First-principles data

crystal, space group, case, observed, functional, remark, result
rhombohedral Cu3(PO4)F3, #146, -, -, r²SCAN+U, -, maximum integrated spin magnetization within an atomic sphere 0.74 Bohr magnetons
triclinic C13H14BrN3O2, #2, -, -, r²SCAN with spin–orbit coupling, -, magnitude of the valence-band spin splitting 0.00 meV; coefficient α of the SOC-induced valence-band spin splitting 0.00 eV Å; spin splitting of the conduction band 0.00 meV; spin-splitting parameter α of the conduction band 0.00 eV Å
Rb2SeBr4Cl2, I4/mmm, -, -, r²SCAN+rVV10, -, m_h* (ab plane) 0.83 m_e
rhombohedral SnGe2N4, #166, -, -, "r²SCAN with the gap of HSE06, with independent particles", -, optical constant k of the film at 193 nm 0.49; film refractive index at 193 nm 2.84
"CuInS2 (110)/CuAlSe2 (110) interface, coincidence cell 2", -, -, -, r²SCAN+rVV10, -, W_sep 1.31 J/m2; shortest interatomic distance across the interface 2.25 Å; interface dipole -0.16 eV
rhombohedral ScNaSe2, #160, -, -, RPA@r²SCAN, -, enthalpy of formation -1.73 eV per atom
CrMn5Fe2, I4/mmm, -, -, r2SCAN, -, worst-axis resistivity scaling figure of merit ρ_0 × λ 26.5 ×10⁻¹⁶ Ω m²; transport spin polarization 14 %
rhombohedral Ag2NpI6, #146, -, -, r²SCAN+rVV10, -, maximum integrated spin magnetization within an atomic sphere 3.19 Bohr magnetons
tetragonal Be4SiAs2Se3, #119, temperature: 300, -, "Boltzmann equation in PET-MAD, on a structure that the potential relaxed and DFT didn't", -, "average lattice thermal conductivity at room temperature from the Boltzmann transport equation with a machine-learned potential 73.08 W/m-K; BTE-calculated κ_latt in the direction of easiest heat flow at room temperature (ML interatomic potential) 84.00 W/m-K; phonon thermal conductivity κ_ph in the direction where it is lowest, from the Boltzmann equation with an ML potential at room temperature 51.24 W/m-K; max/min LTC anisotropy at room temperature (MLIP-BTE) 1.64; mean lattice contribution to the thermal conductivity at room temperature with all elements monoisotopic (Boltzmann equation, machine-learnt potential) 110.99 W/m-K; MLIP-BTE average phonon linewidth normalized by frequency at room temperature 0.24 %"
monoclinic CaFe3N3, #11, -, -, r²SCAN with spin–orbit coupling, -, MAE density 0.60 MJ/m³; magnetic anisotropy ΔE 0.10 meV per magnetic atom
rhombohedral ZrS2, #166, "Cl-on-S substitution, 6c site (0, 0, 0.21), most favorable growth conditions for this defect", -, r²SCAN+rVV10 with HSE06 band edges, -, formation energy (E_F = E_g/2) -0.44 eV
KLiCeO3, P21/m, -, -, r2SCAN, -, occupation n_2p per O atom 4.9; occupied O 2p band centre relative to the VBM -1.12 eV
tetragonal Cd2TeSe, #115, "interstitial Te, under the most favorable growth conditions for the defect", -, r²SCAN+rVV10 with HSE06 band edges, -, defect formation energy of the +2 charge state for E_F at the valence band edge 1.30 eV; defect formation energy of the +1 charge state for E_F at the valence band edge 1.34 eV; defect formation energy of the 0 charge state for E_F at the valence band edge 1.65 eV
NaYSiS4, P21, -, -, r2SCAN, -, Na-site V_zz 0.23 ×10²¹ V/m²; asymmetry parameter of the electric field gradient at Na 0.25; magnitude of the Na quadrupole coupling constant 0.588 MHz; position of the highest-frequency peak in the sodium NQR spectrum 0.297 MHz; Y-site V_zz -3.89 ×10²¹ V/m²; asymmetry parameter of the electric field gradient at Y 0.88
monoclinic Sr3Pt4Zn7, #12, -, -, r2SCAN, -, width of the photon-energy range with hyperbolic dispersion 0.00 eV; average imaginary part of the interband relative permittivity (800–2500 nm) 44
orthorhombic MnAl2O4, #74, -, "MnAl2O4 (cubic, Fd-3m): formation enthalpy -2100.4 kJ/mol, or -3.1099 eV/atom (298 K)", r2SCAN, -, enthalpy of formation -2.81 eV per atom
LuAlO3, Cmcm, -, -, r2SCAN, -, energy separation between the two highest valence bands 0.04 eV
alpha-Al2O3, #167, complex formed by a F-on-O substitution and a vacancy on the O sublattice, -, HSE06, F_O–v_O(-2) has rearranged away from the named sites, E_b (energy released on pairing) for Fermi energy at the conduction band edge 1.05 eV
triclinic C7H7N5O3, #2, -, -, r²SCAN+rVV10, -, electron DOS mass m_de 4.0 m_e; effective density of states at the conduction band edge at room temperature 2e+20 cm^-3; energy of the next conduction band above the lowest one 0.56 eV; hole effective mass m_h* 7.6 m_e; density of states effective mass of holes 7.2 m_e; valence-band effective DOS at room temperature 4.9e+20 cm^-3
Sc2RuAl3, P63/mmc, "neutral Ru vacancy, Ru-rich", -, r2SCAN, -, formation energy without structural relaxation 3.42 eV
rhombohedral BaCO3, #160, -, "BaCO3 (witherite, Pnma): formation enthalpy -1216.3 kJ/mol (298 K)", r2SCAN, -, enthalpy of formation -2.43 eV per atom
monoclinic CaCe2N3, #12, -, -, r2SCAN, -, maximum local magnetic moment 0.48 Bohr magnetons; volume magnetization μ_0M 0.12 T; absolute spin polarisation at the Fermi level 93 %; energy change from FM to the most stable non-FM ordering 7 meV per magnetic atom
tetragonal WCo4Ti5, #123, -, -, r2SCAN, "doubtful: the cells may be in different spin or electronic states, so their differences needn't come from the stated change", average volume per atom 13.5 Å^3/atom
GaN, -, complex formed by an In-on-Ga substitution and F at an interstitial site, -, HSE06, In_Ga–F_i(+1) is lower with its parts further apart; In_Ga–F_i can rearrange into a lower defect; the host may rearrange around In_Ga–F_i(+1), metastable (+/0) thermodynamic transition level above the valence band edge 0.56 eV; metastable (+/0) thermodynamic transition level below the conduction band edge 2.64 eV